Calculated properties

- In6Sb2SeS3 (Amm2): DFT (r2SCAN) cell volume 599.7 Å³, number of formula units Z 2
- BaMg2PbSn (P4/nmm): r2SCAN+rVV10 cell volume 594.4 Å³, number of formula units Z 4
- K2NiO2 (I4/mmm): DFT-PBE cell volume 206.7 Å³, number of atoms in the cell 10
- ilmenite MgSnO3: DFT-PBEsol cell volume (hexagonal axes) 340.3 Å³, number of formula units Z 6
- cubic Heusler Mn3Ga: DFT-PBEsol (remark: not the ground state) cell volume (16 atoms) 180.2 Å³
- Y7AlN8 (Cm): DFT-PBEsol cell volume 512.7 Å³, number of atoms in the cell 32
- SrPb2MgCl8 (P2/m): r2SCAN+rVV10 cell volume (Z = 1) 345.5 Å³
- ordered Sn0.25Si0.75 (I-42d): GFN1-xTB (tight binding) cell volume (16 atoms) 384.7 Å³
- Co8FeRu5Ni2 (I-42m): DFT-PBEsol cell volume (Z = 2) 358.4 Å³, volume per atom 11.20 Å³
- ordered CsSnI0.5Cl2.5 (Amm2): r2SCAN+rVV10 cell volume 727.2 Å³, number of atoms in the cell 20, volume per atom 36.36 Å³
- β-Mg2V2O7: HISS cell volume (22 atoms) 263.9 Å³
- CuBeP (P4/nmm): PET-OMat-S (machine-learned potential) cell volume (6 atoms) 71.84 Å³